Calculated properties

BaPd2BiSb (No. 11) by r2SCAN+rVV10 => reflectance (λ = 450 nm) 29 %, reflectance (λ = 550 nm) 38 %, reflectance (λ = 633 nm) 57 %, reflectance (λ = 650 nm) 59 %
SrMgIn2Ga (No. 119) by r2SCAN meta-GGA => reflectance (λ = 450 nm) 59 %, reflectance (λ = 550 nm) 63 %, reflectance (λ = 633 nm) 62 %, reflectance (λ = 650 nm) 61 %
Au2Zn3 (P-3m1) by r2SCAN meta-GGA => reflectance (λ = 450 nm) 61 %, reflectance (λ = 550 nm) 64 %, reflectance (λ = 633 nm) 61 %, reflectance (λ = 650 nm) 60 %
Y3AuGe3 (No. 12) by r2SCAN meta-GGA => reflectance (λ = 450 nm) 48 %, reflectance (λ = 550 nm) 49 %, reflectance (λ = 633 nm) 46 %, reflectance (λ = 650 nm) 45 %
Ba3Rh2Zn4 (C2/m) by r2SCAN meta-GGA => reflectance (λ = 450 nm) 55 %, reflectance (λ = 550 nm) 56 %, reflectance (λ = 633 nm) 55 %, reflectance (λ = 650 nm) 55 %
CaAl3 (No. 194) by r2SCAN meta-GGA => reflectance (λ = 450 nm) 66 %, reflectance (λ = 550 nm) 66 %, reflectance (λ = 633 nm) 65 %, reflectance (λ = 650 nm) 66 %
Al (R-3m) by r2SCAN meta-GGA => reflectance (λ = 450 nm) 93 %, reflectance (λ = 550 nm) 93 %, reflectance (λ = 633 nm) 93 %, reflectance (λ = 650 nm) 93 %
Y3Mg3RhAl2 (No. 189) by r2SCAN meta-GGA => reflectance (λ = 450 nm) 45 %, reflectance (λ = 550 nm) 66 %, reflectance (λ = 633 nm) 62 %, reflectance (λ = 650 nm) 62 %
Nb2RhSi2 (No. 12) by r2SCAN meta-GGA => reflectance (λ = 450 nm) 53 %, reflectance (λ = 550 nm) 53 %, reflectance (λ = 633 nm) 56 %, reflectance (λ = 650 nm) 55 %
Ti2WZn (P4/mmm) by r2SCAN meta-GGA => reflectance (λ = 450 nm) 58 %, reflectance (λ = 550 nm) 57 %, reflectance (λ = 633 nm) 56 %, reflectance (λ = 650 nm) 56 %
TiPd3Cu (No. 63) by r2SCAN meta-GGA => reflectance (λ = 450 nm) 61 %, reflectance (λ = 550 nm) 60 %, reflectance (λ = 633 nm) 59 %, reflectance (λ = 650 nm) 60 %
Sc5NiPt4 (No. 123) by r2SCAN meta-GGA => reflectance (λ = 450 nm) 24 %, reflectance (λ = 550 nm) 49 %, reflectance (λ = 633 nm) 60 %, reflectance (λ = 650 nm) 62 %
MoSi2 (No. 62) by r2SCAN meta-GGA => reflectance (λ = 450 nm) 48 %, reflectance (λ = 550 nm) 45 %, reflectance (λ = 633 nm) 43 %, reflectance (λ = 650 nm) 43 %
La2RhGe2 (No. 12) by r2SCAN meta-GGA => reflectance (λ = 450 nm) 43 %, reflectance (λ = 550 nm) 44 %, reflectance (λ = 633 nm) 47 %, reflectance (λ = 650 nm) 47 %
NiAu6Zn2 (No. 12) by r2SCAN meta-GGA => reflectance (λ = 450 nm) 55 %, reflectance (λ = 550 nm) 73 %, reflectance (λ = 633 nm) 76 %, reflectance (λ = 650 nm) 76 %
rutile CrO2 (No. 136) by r2SCAN+U => reflectance (λ = 450 nm) 16 %, reflectance (λ = 550 nm) 13 %, reflectance (λ = 633 nm) 14 %, reflectance (λ = 650 nm) 17 %
Pd8Si2Te (No. 12) by r2SCAN meta-GGA => reflectance (λ = 450 nm) 50 %, reflectance (λ = 550 nm) 54 %, reflectance (λ = 633 nm) 57 %, reflectance (λ = 650 nm) 57 %
La2CoPtC (No. 123) by r2SCAN meta-GGA => reflectance (λ = 450 nm) 43 %, reflectance (λ = 550 nm) 50 %, reflectance (λ = 633 nm) 54 %, reflectance (λ = 650 nm) 54 %
La2PtAl3 (No. 166) by r2SCAN meta-GGA => reflectance (λ = 450 nm) 60 %, reflectance (λ = 550 nm) 62 %, reflectance (λ = 633 nm) 62 %, reflectance (λ = 650 nm) 62 %
Mg4Pt3Au (No. 166) by r2SCAN meta-GGA => reflectance (λ = 450 nm) 68 %, reflectance (λ = 550 nm) 75 %, reflectance (λ = 633 nm) 70 %, reflectance (λ = 650 nm) 70 %
Pd9InSb2 (P4/mmm) by r2SCAN meta-GGA => reflectance (λ = 450 nm) 64 %, reflectance (λ = 550 nm) 65 %, reflectance (λ = 633 nm) 66 %, reflectance (λ = 650 nm) 66 %
MgNi5B2 (No. 71) by r2SCAN meta-GGA => reflectance (λ = 450 nm) 48 %, reflectance (λ = 550 nm) 59 %, reflectance (λ = 633 nm) 65 %, reflectance (λ = 650 nm) 65 %
Y6PTe3S2 (No. 12) by r2SCAN+rVV10 => reflectance (λ = 450 nm) 23 %, reflectance (λ = 550 nm) 36 %, reflectance (λ = 633 nm) 39 %, reflectance (λ = 650 nm) 38 %
Mn3Fe3Ge2 (No. 187) by r2SCAN meta-GGA => reflectance (λ = 450 nm) 49 %, reflectance (λ = 550 nm) 54 %, reflectance (λ = 633 nm) 56 %, reflectance (λ = 650 nm) 56 %